Simulation summary

| Formula | Functional | Remark | Result |
|---|---|---|---|
| magnesium oxide (001)/sodium (110) interface | r²SCAN+rVV10 | - | equilibrium interfacial distance d0 2.98 Å |
| gallium phosphate (01−12)/iron (110) interface | r²SCAN+rVV10 | - | equilibrium interfacial distance d0 1.20 Å |
| aluminum fluoride (10−10)/osmium (0001) interface | r²SCAN+rVV10 | - | equilibrium interfacial distance d0 2.56 Å |
| tantalum pentoxide (100)/CuAu (101) interface | r²SCAN+rVV10 | - | equilibrium interfacial distance d0 2.11 Å |
| potassium bromide (110)/iridium (001) interface | r²SCAN+rVV10 | - | equilibrium interfacial distance d0 2.26 Å |
| tungsten trioxide (010)/gold (111) interface | r²SCAN+rVV10 | - | equilibrium interfacial distance d0 2.13 Å |
| zinc metatitanate (10−14)/cobalt (0001) interface | r²SCAN+rVV10 | - | equilibrium interfacial distance d0 1.37 Å |
| magnesium fluoride (100)/titanium aluminide (101) interface | r²SCAN+rVV10 | - | equilibrium interfacial distance d0 1.97 Å |
| magnesium oxide (001)/yttrium (0001) interface | r²SCAN+rVV10 | - | equilibrium interfacial distance d0 2.59 Å |
| tantalum nitride (100)–1L-SnS2 interface | r²SCAN+rVV10 | the sheet didn't stay whole | monolayer–substrate separation 2.352 Å; contact work function 3.128 eV |
| strontium orthotitanate (001)/rhenium (0001) interface | r²SCAN+rVV10 | the interface didn't stay intact | equilibrium interfacial distance d0 2.48 Å |
| SrO-terminated strontium titanate (001)/Cu3Au (111) interface | r²SCAN+rVV10 | - | equilibrium interfacial distance d0 2.55 Å |
| Ru(0001) on YAlO3(100) (orthorhombic perovskite structure) | r²SCAN+rVV10 | - | equilibrium interfacial distance d0 2.07 Å |
| magnesium aluminate (001)/iridium (111) interface | r²SCAN+rVV10 | - | equilibrium interfacial distance d0 2.41 Å |
| tetragonal zirconia-structured hafnium oxide (001)/bismuth (0001) interface | r²SCAN+rVV10 | - | equilibrium interfacial distance d0 2.56 Å |
| monolayer MoSe2 on NbN(100) | r²SCAN+rVV10 | - | monolayer–substrate separation 2.89 Å; contact work function 3.13 eV; vacuum level change (sheet-covered minus bare surface) 1.03 eV |